Simulation summary

Formula  Space group  Theory  Result
BaO  P4/nmm  optB88-vdW  cell volume V (4 atoms) 82.22 Å³
In₃PbAl₈  P-3m1  DFT (PBE)  cell volume V (Z = 1) 252.9 Å³; volume per atom 21.07 Å³